(110) HfCu₂Se₂Te surface (C2/m, No. 12), 11.5 Å film by PBEsol → surface energy γ 0.6 J/m2
C₁₅H₁₃HgNOS₂ (Cc, No. 9) by r2SCAN+rVV10 → average volume per atom 11 Å^3/atom
hafnium cobalt nickel silicide (Hf₂CoNiSi₄) (Pm, No. 6) by PBEsol → density of states within about 0.2 eV of the Fermi energy 0.341 states/eV per atom
CoRh₆Pd intermetallic (C2/m, No. 12) by r²SCAN → mean Co Bader volume 10.1 Å^3, mean Rh Bader volume 14.1 Å^3, mean Pd Bader volume 14.0 Å^3
indium gallium phosphide (In₆GaP₇) (R3, No. 146) by r²SCAN → computed largest gap near EF 1.164 eV, computed E_gap (HOMO-LUMO) 1.164 eV
La₃PdZn₂ intermetallic (P4/mmm, No. 123) by r²SCAN → shear modulus 18.9 GPa, Young's modulus 50.9 GPa, Poisson's ratio 0.35, density 7.00 g/cm³, bulk modulus 55.9 GPa, AU 0.39
NaGaH3 (P21/c) by r²SCAN → average volume per atom 14 Å^3/atom
Mo2TeSeS2 (P3m1) by r2SCAN+rVV10 → real part of the relative permittivity at 633 nm 18, ε2 at 633 nm 8.9
W₆Mo intermetallic (R3̄, No. 148) by the Boltzmann equation for a metal (r2SCAN, scaled by Ziman's formula, with PBEsol's spin-orbit correction) → phonon-limited resistivity at 77 K from the Ziman formula (r2SCAN, including any spin-orbit correction) 0.82 micro-ohm cm
TlAuSe (Imma) by r2SCAN+rVV10 → nearest-neighbour Au–Se distance 2.45 Å, nearest-neighbour Tl–Au distance 3.11 Å
TiZn3 (P4/mmm) by HSE06 → computed E_gap 0.0 eV
thallium zinc aluminum fluoride (TlZnAlF₆) (Imma, No. 74) by r²SCAN → average volume per atom 14 Å^3/atom